{"formula": "MnIrCoAl", "sg": "#129", "xc": "DFT-r2SCAN", "density [g/cm³]": 10.72, "mean distance to the nearest neighbour [Å]": 2.551}
{"formula": "TiAu3", "sg": "#221", "xc": "DFT-r2SCAN", "density [g/cm³]": 15.13, "mean distance to the nearest neighbour [Å]": 2.916, "lattice constant a [Å]": 4.124, "mean distance from the Au site to its 12 nearest neighbours [Å]": 2.916}
{"formula": "Ta6GeSb", "sg": "#200", "xc": "DFT-r2SCAN", "density [g/cm³]": 15.01, "mean distance to the nearest neighbour [Å]": 2.672, "lattice constant a [Å]": 5.212, "mean distance from the Ta site to its 14 nearest neighbours [Å]": 3.029}
{"formula": "ScTaO3S", "sg": "P-1", "xc": "r2SCAN+rVV10", "density [g/cm³]": 6.27, "energy above competing phases [meV/atom]": 98, "cohesive energy [eV/atom]": 6.97}
{"formula": "NbGe", "sg": "#71", "xc": "DFT-r2SCAN", "density [g/cm³]": 7.78, "energy above competing phases [meV/atom]": 105, "cohesive energy [eV/atom]": 5.51, "states at Fermi level [per eV per atom]": 0.24}
{"formula": "HfZrC", "sg": "#12", "xc": "DFT-r2SCAN", "density [g/cm³]": 9.27, "energy above competing phases [meV/atom]": 41, "cohesive energy [eV/atom]": 7.28, "states at Fermi level [per eV per atom]": 0.58}
{"formula": "Ag2ZnSnS3", "sg": "#1", "xc": "r2SCAN+rVV10", "density [g/cm³]": 5.52, "energy above competing phases [meV/atom]": 65, "cohesive energy [eV/atom]": 3.40}
{"formula": "RuPd3P5", "sg": "#7", "xc": "r2SCAN+rVV10", "density [g/cm³]": 6.79, "energy above competing phases [meV/atom]": 98, "cohesive energy [eV/atom]": 4.67, "states at Fermi level [per eV per atom]": 0.21}
{"formula": "Cr2Rh3", "sg": "Cmcm", "xc": "DFT-r2SCAN", "density [g/cm³]": 10.12, "energy above competing phases [meV/atom]": 39, "cohesive energy [eV/atom]": 4.77, "states at Fermi level [per eV per atom]": 0.94}
{"formula": "Sb2SiS6", "sg": "#5", "xc": "r2SCAN+rVV10", "density [g/cm³]": 3.23, "energy above competing phases [meV/atom]": 19, "cohesive energy [eV/atom]": 3.62}
{"formula": "amorphous Te-Ge-Se (22 at.% Ge and 16 at.% Se, balance Te)", "xc": "r2SCAN+rVV10", "remark": "a learned potential made the glass", "density [g/cm³]": 5.231, "Young's modulus [GPa]": 19.166, "mean coordination": 2.533, "mean bond length [Å]": 2.633, "formation energy [eV/atom]": 0.017}
{"formula": "Ru4Ir6Sb11Te9", "sg": "P1", "xc": "r2SCAN+rVV10", "density [g/cm³]": 10.07, "energy above competing phases [meV/atom]": 34, "cohesive energy [eV/atom]": 4.60, "states at Fermi level [per eV per atom]": 0.17}
{"formula": "Nb2SnB3", "sg": "#71", "xc": "DFT-r2SCAN", "density [g/cm³]": 7.08, "energy above competing phases [meV/atom]": 51, "cohesive energy [eV/atom]": 6.41, "states at Fermi level [per eV per atom]": 0.32}
{"formula": "WNiP2", "sg": "P63/mmc", "xc": "DFT-r2SCAN", "density [g/cm³]": 9.41, "energy above competing phases [meV/atom]": -49, "cohesive energy [eV/atom]": 5.36, "states at Fermi level [per eV per atom]": 0.24}
{"formula": "amorphous Si80Al20 oxide", "xc": "a learned potential", "density [g/cm³]": 2.248, "number density [atoms/nm³]": 67.382, "mean coordination of the cations": 4.016}
{"formula": "hemusite (Cu6SnMoS8)", "lab value": "Cu6SnMoS8 (hemusite): density = 4.469 g/cm³ (calculated from X-ray cell)", "xc": "DFT-r2SCAN", "density [g/cm³]": 4.503, "mean distance to the nearest neighbour [Å]": 2.295, "lattice constant a [Å]": 10.79, "mean distance from the Mo site to its 4 nearest neighbours [Å]": 2.255}
{"formula": "Ba2Ir2Zn", "sg": "#71", "xc": "DFT-r2SCAN", "density [g/cm³]": 9.62}
{"formula": "ordered HgTe0.2S0.8", "sg": "#156", "xc": "r2SCAN+rVV10", "density [g/cm³]": 7.66}
{"formula": "amorphous Al44Ge29Si21B6 oxide", "xc": "r2SCAN+rVV10", "remark": "a learned potential made the glass", "density [g/cm³]": 3.128, "Young's modulus [GPa]": 77.102, "mean coordination of the cations": 4.153, "mean bond length [Å]": 1.733, "formation energy [eV/atom]": -2.597}
{"formula": "amorphous Ge42Ti27Nb19Hf12 oxide", "xc": "r2SCAN+rVV10", "remark": "a learned potential made the glass", "density [g/cm³]": 4.61}
{"formula": "amorphous Se-Sb (45 at.% Sb, balance Se)", "xc": "r2SCAN+rVV10", "remark": "a learned potential made the glass", "density [g/cm³]": 5.269, "Young's modulus [GPa]": 18.955, "mean coordination": 2.570, "mean bond length [Å]": 2.669, "formation energy [eV/atom]": -0.155}
{"formula": "V8Mn2Fe", "sg": "#12", "xc": "DFT-r2SCAN", "density [g/cm³]": 6.94}
{"formula": "amorphous Te-As (16 at.% As, balance Te)", "xc": "a learned potential", "density [g/cm³]": 5.723, "number density [atoms/nm³]": 28.923, "mean coordination": 2.575}
{"formula": "SnTa2F12", "sg": "#198", "xc": "DFT-r2SCAN", "density [g/cm³]": 5.04, "energy above competing phases [meV/atom]": 5, "cohesive energy [eV/atom]": 5.22}
{"formula": "L21 Rh2MnSi", "xc": "DFT-r2SCAN", "density [g/cm³]": 9.12}
{"formula": "SrLa2Cu6", "sg": "#191", "xc": "DFT-r2SCAN", "density [g/cm³]": 6.54, "energy above competing phases [meV/atom]": 28, "cohesive energy [eV/atom]": 3.80, "states at Fermi level [per eV per atom]": 0.61}
{"formula": "AgPt3Cu2Al10", "sg": "#38", "xc": "DFT-r2SCAN", "density [g/cm³]": 7.615, "mean distance to the nearest neighbour [Å]": 2.610, "lattice constant a [Å]": 5.597, "lattice constant b [Å]": 5.579, "lattice constant c [Å]": 15.22, "mean distance from Ag to its 12 nearest neighbours [Å]": 2.767}
{"formula": "amorphous Ni-Zr-Si (35 at.% Zr and 7 at.% Si, balance Ni)", "xc": "DFT-r2SCAN", "remark": "a learned potential made the glass", "density [g/cm³]": 7.673, "formation energy [eV/atom]": -0.407}
{"formula": "InV2O6", "sg": "#11", "xc": "DFT-r2SCAN", "density [g/cm³]": 5.35, "energy above competing phases [meV/atom]": 50, "cohesive energy [eV/atom]": 5.55}
{"formula": "Hf2OsSi2", "sg": "#127", "xc": "DFT-r2SCAN", "density [g/cm³]": 12.38, "energy above competing phases [meV/atom]": 0, "cohesive energy [eV/atom]": 6.92, "states at Fermi level [per eV per atom]": 0.29}
{"formula": "CeZrAs2", "sg": "R-3m", "xc": "DFT-r2SCAN", "density [g/cm³]": 6.70, "energy above competing phases [meV/atom]": 22, "cohesive energy [eV/atom]": 5.37, "states at Fermi level [per eV per atom]": 0.70}
{"formula": "Ti3Nb2Mn5", "sg": "#87", "xc": "DFT-r2SCAN", "density [g/cm³]": 7.35, "cohesive energy [eV/atom]": 4.38, "states at Fermi level [per eV per atom]": 0.68}